Simulation summary

Bi1 Rh1 S1 (P2₁3, cubic) was studied in HSE06+D3, where its volume of the unit cell (12 atoms) equals 221.8 Å³.
Within PBEsol, C2 Nb1 Y1 (R3̄m, rhombohedral) is found to have a volume of the unit cell (hexagonal axes) of 154.7 Å³ and a number of atoms in the cell of 12.
Cd2 In1 K1 Te4 (I4̄2m, tetragonal) was studied in MACE-MPA-0 (machine-learned potential), where its volume of the unit cell (16 atoms) equals 642.7 Å³ and its volume per atom equals 40.17 Å³.
La1 Ni1 Si1 (I4₁md, tetragonal) was studied in MACE-MPA-0 (machine-learned potential), where its volume of the unit cell (12 atoms) equals 246.5 Å³ and its volume per atom equals 20.54 Å³.
NaBa2O6I (Fm-3m) was studied in r²SCANh+SOC, where its volume of the unit cell (40 atoms) equals 576.7 Å³.
Ba1 Fe2 O5 Y1 (Pmma, orthorhombic) was studied in r²SCAN+U, where its volume of the unit cell (18 atoms) equals 234.7 Å³ and its volume per atom equals 13.04 Å³.
CaTaN2 (R-3m) was studied in r2SCAN, where its volume of the unit cell (hexagonal axes, Z = 3) equals 144.0 Å³.
NaAgTe (P63/mmc) was studied in SevenNet-l3i5 (machine-learned potential), where its volume of the unit cell (6 atoms) equals 162.2 Å³.
reidite (ZrSiO₄) was studied in MS-PBEl, where its volume of the unit cell (24 atoms) equals 240.5 Å³.
LiMgAlO3 (Imm2) was studied in r2SCAN, where its volume of the unit cell (12 atoms) equals 99.48 Å³.
Ag2VAsO6 (P-1) was studied in r2SCAN, where its volume of the unit cell (20 atoms) equals 261.3 Å³.
Within LDA, rocksalt LiCl (Fm3̄m, cubic) is found to have a volume of the unit cell of 122.3 Å³ and a number of formula units Z of 4.
Within PET-OMAD-S (machine-learned potential), Cd3 Na2 Te4 (P4̄3m, cubic) is found to have a volume of the unit cell of 302.4 Å³, a number of formula units Z of 1 and a volume per atom of 33.60 Å³.
Within PBEsol, Al3 As8 Ga5 (Amm2, orthorhombic) is found to have a volume of the unit cell of 729.6 Å³ and a number of formula units Z of 2.
Within r2SCAN, Mg1 Rh1 Ti1 Zn1 (P4mm, tetragonal) is found to have a volume of the unit cell of 62.92 Å³ and a number of atoms in the cell of 4.
Ba2NbO4 (I4/mmm) was studied in r2SCAN, where its volume of the unit cell equals 225.5 Å³, its number of atoms in the cell equals 14 and its volume per atom equals 16.11 Å³.
Fe3 Mn1 Ni12 (P4/mmm, tetragonal) was studied in r²SCAN+rVV10, where its volume of the unit cell (Z = 1) equals 173.1 Å³.
Within r²SCAN+rVV10, PtZrIrS5 (Pm) is found to have a volume of the unit cell of 1559 Å³ and a number of atoms in the cell of 80.
Within vdW-DF2, Ag2Au6Sn (Imm2) is found to have a volume of the unit cell (18 atoms) of 386.9 Å³.
O12 P4 Rb1 Sc1 (C2/c, monoclinic) was studied in r²SCAN+rVV10, where its volume of the unit cell (Z = 4) equals 879.1 Å³ and its volume per atom equals 12.21 Å³.
GeSiO4 (Pmn21) was studied in PET-OMat-S (machine-learned potential), where its volume of the unit cell equals 106.6 Å³ and its number of formula units Z equals 2.
Within r²SCAN+rVV10, Ca1 N5 Zr4 (I4/m, tetragonal) is found to have a volume of the unit cell of 245.5 Å³, a number of atoms in the cell of 20 and a volume per atom of 12.28 Å³.
Sm2 Te3 (Pnma, orthorhombic) was studied in r2SCAN, where its volume of the unit cell (20 atoms) equals 640.8 Å³.
Within PBEsol, Al2 Ba3 Ge1 Si1 (Imm2, orthorhombic) is found to have a volume of the unit cell of 430.4 Å³ and a number of atoms in the cell of 14.
alpha2-Ti₃Al was studied in PET-OMAD-S (machine-learned potential), where its volume of the unit cell equals 129.0 Å³ and its number of formula units Z equals 2.
Within r2SCAN, Ga1 In2 N3 (Cm, monoclinic) is found to have a volume of the unit cell (Z = 6) of 505.1 Å³.
Within PBE, C7 Mn4 Ta3 (Cmcm, orthorhombic) is found to have a volume of the unit cell of 547.1 Å³, a number of formula units Z of 4 and a volume per atom of 9.770 Å³.
Within PBEsol, Cu2SiSSe2 (Cmc21) is found to have a volume of the unit cell (Z = 4) of 456.5 Å³.
Al2 As1 Sb1 Te6 (Pm, monoclinic) was studied in r²SCAN+D3, where its volume of the unit cell equals 638.8 Å³, its number of atoms in the cell equals 20 and its volume per atom equals 31.94 Å³.
B2 P1 Sb1 (R3m, rhombohedral) was studied in r2SCAN, where its volume of the unit cell (hexagonal axes, Z = 3) equals 178.0 Å³.
Within r2SCAN, Ca6FeSb2 (P-62m) is found to have a volume of the unit cell (Z = 1) of 281.4 Å³.
Ag1 Cu1 N2 O2 Si2 (Pm, monoclinic) was studied in r2SCAN, where its volume of the unit cell equals 104.5 Å³ and its number of atoms in the cell equals 8.